Crystal; Space group; Method; Result
AuIn2AsS2; #119; PET-MAD-S 1.6+D3(BJ) (machine-learned potential); "unit cell volume 301.0 Å³; number of atoms in the cell 12; volume per atom 25.08 Å³"
monoclinic VBiO4; -; PBEsol; "unit cell volume 302.0 Å³; number of formula units Z 4; volume per atom 12.58 Å³"
sodium; #229; r2SCAN; unit cell volume (2 atoms) 75.47 Å³
NaMg2InSe4; #121; PBEsol; "unit cell volume (Z = 2) 449.1 Å³; volume per atom 28.07 Å³"
RbLiSO4; P63; PBE; unit cell volume (Z = 2) 219.7 Å³
HfMn2C2; #113; r2SCAN; "unit cell volume 908.8 Å³; number of formula units Z 16"
AgCd2GaTe4; #121; r2SCAN+rVV10; "unit cell volume 518.6 Å³; number of formula units Z 2; volume per atom 32.41 Å³"
ordered Ga0.5Al0.5BiO3; #146; PBE; "unit cell volume (hexagonal axes) 360.7 Å³; number of atoms in the cell 30"
NbGa; #11; PET-MAD-S 1.6 (machine-learned potential); unit cell volume (4 atoms) 66.12 Å³
BTe; R-3m; r2SCAN+D3(BJ); "unit cell volume (hexagonal axes) 248.1 Å³; number of formula units Z 6"
KLuFeS3; #8; r2SCAN; unit cell volume (Z = 16) 2354 Å³
AgRuS3; #29; r2SCAN+rVV10; "unit cell volume 1325 Å³; number of atoms in the cell 80"
SnSiO4; Pmn21; MACE-MPA-0 (machine-learned potential); "unit cell volume 122.7 Å³; number of atoms in the cell 12"
ordered Ba0.5Sr0.25Ca0.25O; #10; PBEsol; unit cell volume (8 atoms) 142.6 Å³
TiAg; P-6m2; AM05; "unit cell volume 33.01 Å³; number of formula units Z 1"
tungsten disulfide; #58; r2SCAN+rVV10; "unit cell volume 101.4 Å³; number of atoms in the cell 6; volume per atom 16.90 Å³"